crystal, space group, method, plasma energy ħω_p [eV], RMS Fermi velocity [×10⁵ m/s], bulk resistivity × electron mean free path [×10⁻¹⁶ Ω m²], minimum plasma frequency [eV], Drude plasma energy (maximum over directions) [eV], ρ0λ along the best axis [×10⁻¹⁶ Ω m²]
BiGa5Ba5, "P-6m2, no. 187", DFT-r2SCAN, 1.23, 2.86, 97.5, 1.11, 1.28, 92.9
ordered Hf0.5Zr0.5Ag3, "Pmm2, no. 25", DFT-r2SCAN, 3.84, 4.21, 14.8, 3.28, 4.73, 9.71
Pt6ThY, "P4/mmm, no. 123", DFT-r2SCAN, 4.06, 5.51, 20.5, 3.47, 4.32, 19.1
Au2PtCs5, "Pbam, no. 55", DFT-r2SCAN, 1.62, 2.86, 55.9, 1.02, 2.35, 27.6